First-principles data

## Ta5Cr4Ru in P4/mmm
r2SCAN meta-GGA results
mean interband ε2 from 800 to 2500 nm: 39